rhombohedral CaB2SnO6 (space group R-3, no. 148) by DFT-PBEsol => incompressibility 124 GPa
tetragonal In2BP2As (space group I-4m2, no. 119) by DFT (r2SCAN) (remark: doubtful: it includes the strain energy of another functional's geometry) => formation energy per atom -0.01 eV atom⁻¹
CeCrFeB6 (space group Imm2) by DFT (r2SCAN) => largest atomic magnetic moment 1.61 Bohr magnetons, Js 0.00 T, abs((N_↑ − N_↓)/(N_↑ + N_↓)) at EF 0.0 %, energy of the lowest non-ferromagnetic order relative to the ferromagnetic state -11 meV per magnetic atom
tetragonal CeB2C2 (space group P4/mbm, no. 127) by DFT (r2SCAN) => mass density 5.61 g/cm^3, decomposition energy (negative if stable) -38 meV/atom, energy of cohesion 6.83 eV atom⁻¹, density of states at the Fermi energy 0.38 per eV per atom
tetragonal IrOs3Hf2Ge2 (space group P-4m2, no. 115) by DFT (r2SCAN) => formation energy per atom -0.33 eV atom⁻¹
tetragonal Os2LiP2 (space group I4/mmm, no. 139) by DFT-PBE => V/N 15.1 Å3/atom
rhombohedral AlBP2 (space group R3m, no. 160), -0.8% uniaxial strain parallel to [0001] by DFT-PBEsol => elastic tensor component C33 288.3 GPa, elastic tensor component C44 61.30 GPa, ΔE vs. the undeformed cell 0.835 meV/atom, σ (uniaxial, tension positive) -2.095 GPa, VRH Poisson's ratio 0.233, vL (polycrystal) 8.858 km s⁻¹
cubic Be2IrTi (space group Fm-3m, no. 225) by DFT (r2SCAN) => V/N 11.3 Å3/atom
O3-RhNaO2 (space group R-3m, no. 166) by PET-OMAD-S (machine-learned potential) => elastic tensor component C44 59.69 GPa, VRH Poisson's ratio 0.269, vL (polycrystal) 5.928 km s⁻¹, transverse wave speed cT in a polycrystalline solid 3.330 km s⁻¹, Debye temperature (elastic) 500.0 K
tetragonal PbSnTe2 (space group P4/mmm, no. 123) by DFT-PBE => mixing energy relative to PbTe and SnTe in the Fm-3m structure 6.233 meV/atom
rhombohedral CdCl2 (space group R-3m, no. 166), +1.6% uniaxial strain parallel to [11-20] by PBE+D3(BJ) => softest optical mode frequency at q = 0 (negative if unstable) 125.0 cm^-1, Tr(κL)/3 at 300 K 2.173 W/(m·K), phonon thermal conductivity perpendicular to the c-axis at 300 K 2.833 W/(m·K), lattice thermal conductivity κL along c at 300 K 0.853 W/(m·K), isotopically pure lattice thermal conductivity κ_pure at 300 K, averaged over x, y and z 2.187 W/(m·K)
hexagonal PbIrRbH6 (space group P6_3mc, no. 186) by G0W0@r²SCAN (with r²SCAN's spin-orbit coupling added) => calculated smallest direct gap from G0W0 with spin-orbit coupling 3.29 eV, calculated ΔEg (direct minus fundamental, SOC-corrected G0W0) 0.04 eV
tetragonal ScLiO2 (space group I4_1/amd, no. 141) by WC => calculated Eg 3.85 eV
hexagonal Hg2NBr by r²SCAN+D4 => V/N 26.4 Å3/atom
Li11Co6O18 (space group P1) by r²SCAN+U => mass density 4.18 g/cm^3, decomposition energy (negative if stable) 49 meV/atom
BaZnSi2O6 (space group Pmmm) by DFT (r2SCAN) => mass density 6.01 g/cm^3, energy of cohesion 5.32 eV atom⁻¹